First-principles data

We ran DFT (r2SCAN) on orthorhombic Rb2PdO2 (rubidium palladium oxide) [No. 71] and found that its energy above hull (E_hull) is 0.0 meV atom⁻¹, its cohesive energy (E_coh) is 3.37 eV/atom and its density is 5.74 g cm⁻³. We ran DFT (r2SCAN) on α-LAH [No. 14] and found that its bulk elastic modulus is 15 GPa. We ran r2SCAN with spin–orbit coupling on tetragonal intermetallic Ti4TaMn5 [No. 123] and found that its local orbital moment on Ta for spin quantisation along the a axis is -0.016 Bohr magnetons. When FeSbO4 [Cmmm] is calculated with r2SCAN+U, the conduction-band effective mass is 0.56 m_0. When tetragonal BeCdSn2P4 (beryllium cadmium tin phosphide) [No. 82] is calculated with hybrid DFT (HSE06) (remark: doubtful), the conduction-band effective mass is 0.25 m_0. We ran r2SCAN+U+rVV10 on the (10-11) surface of hexagonal CsMnI3 (cesium manganese triiodide) [No. 194] (a half layer of I termination above CsI, from the bulk band edges) and found that its valence band maximum below the vacuum level is 6.03 eV. When rhombohedral PaHICl [No. 160] is calculated with r2SCAN+rVV10, the I 5p electron count per atom (filled states) is 5.0, the band center ε_5p − E_F of occupied I states is -4.49 eV, the Cl 3p electron count per atom (filled states) is 5.2 and the band center ε_3p − E_F of occupied Cl states is -6.05 eV. We ran PBEsol+DMFT at 300 K with a fixed double counting on cubic intermetallic V3Mn4Ga [No. 229] (double counting: fixed, bands: pbesol, kelvin: 300) and found that its minimum of the magnetic-ion character at the VBM and at the CBM (DMFT, 0 if gapless or if the gap is set by a wide band) is 0.00 %.